Simulation summary

When Ta$_{2}$HfY$_{2}$Ge$_{4}$ (space group P2$_{1}$/c) is calculated with DFT-r2SCAN, the cell volume (18 atoms) is 344.9 Å³ and the volume per atom is 19.16 Å³.

When Ag$_{2}$NiGd$_{3}$ (space group P4/mmm) is calculated with DFT-r2SCAN, the unit-cell volume is 136.1 Å³ and the number of atoms in the cell is 6.

When Zn$_{2}$Ge$_{2}$Bi$_{3}$As (space group C2) is calculated with SG4, the cell volume (16 atoms) is 456.8 Å³.

When Mg$_{3}$GeS$_{4}$ (space group Cmmm) is calculated with r2SCAN+rVV10, the unit-cell volume (Z = 2) is 290.9 Å³.

When Bi2ScU3Te3 (space group P63/mcm) is calculated with r2SCAN+rVV10, the volume of the unit cell is 506.2 Å³ and the number of formula units Z is 2.

We ran PET-OMat-S (machine-learned potential) on chromous fluoride (space group P2$_{1}$/c) and found that its volume of the unit cell is 82.73 Å³ and its number of formula units Z is 2.

We ran DFT-PBEsol on MoTa$_{7}$ (space group R$\bar{3}$m) and found that its unit cell volume (hexagonal axes) is 415.7 Å³ and its number of atoms in the cell is 24.

When SiC$_{3}$ (space group P$\bar{4}$m2) is calculated with MEAM (force field), the volume of the unit cell (4 atoms) is 27.87 Å³.

When C$_{6}$H$_{18}$Si$_{2}$Te (space group C2/c) is calculated with r2SCAN+rVV10, the volume of the conventional unit cell is 1158 Å³, the number of atoms in the cell is 108 and the volume per atom is 10.72 Å³.

We ran r2SCAN+rVV10 on YC (space group Cmc21) and found that its unit-cell volume is 531.8 Å³ and its number of formula units Z is 16.

When Bi$_{2}$Sr$_{5}$Te$_{2}$S$_{6}$ (space group P$\bar{3}$m1) is calculated with r2SCAN+rVV10, the unit-cell volume is 433.2 Å³ and the number of atoms in the cell is 15.

We ran SCAN+rVV10 on La4Au2Zn3Ag3 (space group Fmm2) and found that its volume of the conventional unit cell (Z = 4) is 1114 Å³ and its volume per atom is 23.21 Å³.

When Tb3NiSi2 (space group Pnma) is calculated with DFT-r2SCAN, the unit cell volume (24 atoms) is 527.0 Å³ and the volume per atom is 21.96 Å³.

When AlNiCo (space group F$\bar{4}$3m) is calculated with SevenNet-0 (machine-learned potential), the cell volume is 164.2 Å³ and the number of atoms in the cell is 12.

We ran optB88-vdW on GaAlIn2PAs3 (space group Pmm2) and found that its unit-cell volume is 207.6 Å³ and its number of formula units Z is 1.

When ZnPb$_{4}$S$_{3}$Se$_{2}$ (space group R3m) is calculated with MACE-MPA-0 (machine-learned potential), the unit cell volume (hexagonal axes, 30 atoms) is 800.8 Å³ and the volume per atom is 26.69 Å³.